DFT results

HfTaB4 in R-3m / r²SCAN / bulk modulus 274 GPa
I6LiRb2Y in Fm-3m / N12 / formation energy -1.32 eV/atom
In4AlP4Sb in Imm2, neutral Sb-on-P antisite (site 4 of 4), 30-atom cell / HSE / calculated widest gap near the Fermi level 1.017 eV / calculated gap between filled and empty levels 1.017 eV
GaIn7P8 in F-43m, phosphorus on the indium site (P_In), 4a site at (0, 0, 0) / HSE (remark: further charges may be stable) / transition level above valence band (+2/+1) 1.05 eV / transition level below conduction band (+2/+1) 0.35 eV / transition level above valence band (+1/0) 1.25 eV / transition level below conduction band (+1/0) 0.16 eV
CaS8V4 in Cm / r²SCAN / density 3.10 g/cm³ / energy above competing phases 28 meV/atom / cohesive energy 4.73 eV/atom
C2Hf4N3Nb in Cm, neutral hafnium monovacancy (V_Hf) (site 4 of 4), 30-atom supercell / r2SCAN+SOC / density of states within about 0.4 eV of the Fermi level 0.231 states/eV per atom
HPRb2 in Pnma / r2SCAN+rVV10 shifted to the HSE06 gap / calculated onset above band gap 0.29 eV / onset of direct absorption at 10 per μm 2.79 eV / direct absorption at 589 nm 0.20 per μm / efficiency of an ideal solar cell 0.5 μm thick by direct absorption 16.4 %
C30H20Cd3N14S12 in P-1 / HSE / calculated least direct gap 2.90 eV / calculated band gap with spin-orbit coupling 2.90 eV
ZnWS4 in P2/c / rVV10 / bulk modulus 38 GPa
Cu2FeNi5 in I4/mmm / r²SCAN / interband ε2 (3 eV) 11 / interband ε2 (5 eV) 5.0
Hf2AuC in R-3m / r²SCAN / electrons per atom (filled shells, Hf 5d) 2.9 / band centre from the Fermi level (filled shells, Hf 5d) -2.88 eV / electrons per atom (filled shells, Au 5d) 9.6 / band centre from the Fermi level (filled shells, Au 5d) -4.71 eV / electrons per atom (filled shells, C 2p) 3.4 / band centre from the Fermi level (filled shells, C 2p) -3.43 eV
MgGe0.875Ti0.125O3 in R-3, chemically disordered alloy / r²SCAN / formation energy -2.45 eV/atom